First-principles data

DFT (PBE) predicts that TlFeSe2 in C2/m has a unit cell volume (Z = 4) of 438.7 Å³ and a volume per atom of 27.42 Å³.
PET-OMAD-S (machine-learned potential) gives layered NbLiO2 a unit cell volume (8 atoms) of 75.18 Å³.
r2SCAN meta-GGA gives RhBaSi in No. 198 a unit cell volume of 292.9 Å³ and a number of atoms in the cell of 12.
r2SCAN+rVV10 gives Cd4AsPBr2 in No. 121 a unit cell volume (Z = 2) of 471.8 Å³ and a volume per atom of 29.49 Å³.
DFT (PBEsol) predicts that AlW4Mo5 in No. 123 has a unit cell volume of 154.0 Å³ and a number of formula units Z of 1.
DFT (PBEsol) gives AlCu2Ca in No. 166 a unit cell volume (hexagonal axes) of 225.9 Å³, a number of atoms in the cell of 12 and a volume per atom of 18.82 Å³.
HSE06 hybrid DFT predicts that MoTi2SiGe5 in No. 5 has a unit cell volume (Z = 2) of 270.0 Å³ and a volume per atom of 15.00 Å³.
PET-OMat-S+D3(BJ) (machine-learned potential) gives Sb2STe2 in No. 10 a unit cell volume (Z = 2) of 290.5 Å³ and a volume per atom of 29.05 Å³.